DFT results

With r²SCAN+rVV10, we obtain for a-Ti–Ga–La–Hf–O (22.6 at.% Ti, 4.5 at.% Ga, 4.2 at.% La, 3.5 at.% Hf and 65.2 at.% O) (remark: a learned potential made the glass; this method failed its lab check; its conductivities tend to be low) an Allen-Feldman thermal conductivity at 300 K of 1.01 W/mK and a thermal diffusivity κ/(ρc) at 300 K of 0.389 mm²/s.
With r²SCAN+rVV10, we obtain for Mn2TiTe6 [C2/m] (at 300 K) a 50% quantile of the κL-weighted phonon frequency distribution for a 100 nm grain size of 41 cm^-1 and a 90% quantile of the κL-weighted phonon frequency distribution for a 100 nm grain size of 79 cm^-1.